* film of AgMg(110) on Al-terminated 211 MAX-structured Ta₂AlC(0001): r²SCAN+rVV10 interfacial cleavage energy 2.53 J m-2, work of adhesion Wad (at most 2γ_metal) 2.18 J m-2, contact angle 0 deg, equilibrium interfacial distance d0 2.27 Å
* ZnGa₂O₄(100)/PtAs₂(100) stack: r²SCAN+rVV10 work of separation (WoS) 1.87 J m-2, shortest distance across the interface 1.81 Å, interfacial dipole energy 0.683 eV